[DFT-r2SCAN] LaCu3Ge (Cmcm, orthorhombic): volume = 17.7 A^3/atom
[PET-OMat-S (machine-learned potential)] BeTe (P4_2/mnm, tetragonal), pressurized to 1 GPa: volume = 23.5 A^3/atom
[DFT-r2SCAN] Ti4WZn3 (P4/mmm, tetragonal): volume = 15.6 A^3/atom
[PET-OMat-S (machine-learned potential)] Y2FeC2 (C2/m, monoclinic): volume = 15.6 A^3/atom